CGe2 in P-3m1 by DFT (r2SCAN) → cell volume (Z = 2) 92.04 Å³
Mg2S4Si in P-3m1 by DFT (PBEsol) → unit cell volume 275.4 Å³, number of atoms in the cell 14
CuMg7O16 in P-1 by DFT (r2SCAN) → cell volume (Z = 1) 226.1 Å³, volume per atom 9.420 Å³
Mg2O12Zr5 in P-1 by DFT (r2SCAN) → unit cell volume (Z = 2) 440.0 Å³
ordered W0.6Mo0.4 in Fmmm by SevenNet-l3i5 (machine-learned potential) → conventional cell volume 321.8 Å³, number of atoms in the cell 20
GaSb3Se4Te2 in R3m by rVV10 → volume of the conventional unit cell (hexagonal axes, Z = 3) 857.7 Å³, volume per atom 28.59 Å³
HgPb2S4Sn in P2/m by DFT (r2SCAN) → conventional cell volume (Z = 1) 196.9 Å³
4H-Ba0.5Sr0.5MnO3 by DFT (PBEsol) (remark: not the ground state) → volume of the unit cell 242.7 Å³, number of atoms in the cell 20
Pb3SeSnTe3 in P4/mmm by hybrid DFT (HSE06) → unit cell volume 261.8 Å³, number of formula units Z 1
GaLiS2 in P3121 by vdW-DF3-opt2 → unit cell volume (12 atoms) 232.8 Å³
Ag3CuIn4S8 in Pm by SevenNet-0+D3(BJ) (machine-learned potential) → cell volume V (Z = 1) 374.7 Å³
Ca2Ra3Se3SrTe3 in Cm by DFT (PBEsol) → unit cell volume 849.9 Å³, number of formula units Z 2